With HSE06 + SOC, we obtain for electrons in Ca2ZnPN in P21/m a peak τ-scaled power factor σS²/τ at 300 K of 18 ×10¹⁰ W/(m K² s), a peak τ-scaled power factor σS²/τ at 600 K of 39 ×10¹⁰ W/(m K² s) and a peak τ-scaled power factor σS²/τ at 900 K of 54 ×10¹⁰ W/(m K² s).

With r2SCAN + SOC, we obtain for holes in BaCaZnSb2 in Cmc21 (remark: The undoped crystal's own electrons and holes change the coefficient by 10 μV/K or more up to 10¹⁸ per cm³ at 300 K, up to 10¹⁹ at 600 K and up to 10¹⁹ at 900 K, and the second set's often at heavier doping and lower temperature too. Those values, of which some even have their sign reversed, hang on the gap, and on giving electrons and holes the same relaxation time. r2SCAN usually makes a gap too narrow. HSE06 gives these bands a gap of 0.36 eV) a peak τ-scaled power factor σS²/τ at 300 K of 3.8 ×10¹⁰ W/(m K² s), a peak τ-scaled power factor σS²/τ at 600 K of 12 ×10¹⁰ W/(m K² s) and a peak τ-scaled power factor σS²/τ at 900 K of 21 ×10¹⁰ W/(m K² s).

With HSE06 + SOC, we obtain for valence-band holes in CdGaPS in R3m a peak τ-scaled power factor σS²/τ at 300 K of 9.2 ×10¹⁰ W/(m K² s), a peak τ-scaled power factor σS²/τ at 600 K of 26 ×10¹⁰ W/(m K² s) and a peak τ-scaled power factor σS²/τ at 900 K of 51 ×10¹⁰ W/(m K² s).

Calculations on holes in Hg2As3Br in C2/c with HSE06 + SOC yield a maximum power factor per unit relaxation time (PF/τ) for Seebeck magnitudes ≥ 100 μV/K at 300 K of 8.9 ×10¹⁰ W/(m K² s).

With r2SCAN + SOC, we obtain for valence-band holes in hexagonal perovskite Ba₅Ta₄O₁₅ a peak τ-scaled power factor σS²/τ at 300 K of 9.5 ×10¹⁰ W/(m K² s), a peak τ-scaled power factor σS²/τ at 600 K of 17 ×10¹⁰ W/(m K² s) and a peak τ-scaled power factor σS²/τ at 900 K of 20 ×10¹⁰ W/(m K² s).

Calculations on free carriers (electrons) in Ca₃GaN₃ in P6₃/m with r2SCAN + SOC yield a peak τ-scaled power factor σS²/τ at 300 K of 2.1 ×10¹⁰ W/(m K² s), a peak τ-scaled power factor σS²/τ at 600 K of 5.8 ×10¹⁰ W/(m K² s) and a peak τ-scaled power factor σS²/τ at 900 K of 10 ×10¹⁰ W/(m K² s).

Calculations on valence-band holes in Ga₂Ge₂O₇ in C2/m with r2SCAN + SOC yield a peak τ-scaled power factor σS²/τ at 300 K of 24 ×10¹⁰ W/(m K² s), a peak τ-scaled power factor σS²/τ at 600 K of 34 ×10¹⁰ W/(m K² s) and a peak τ-scaled power factor σS²/τ at 900 K of 33 ×10¹⁰ W/(m K² s).

Calculations on electrons in BaSrBiSbO6 in R3 with r2SCAN + SOC yield a maximum power factor per unit relaxation time (PF/τ) for Seebeck magnitudes ≥ 100 μV/K at 300 K of 8.7 ×10¹⁰ W/(m K² s).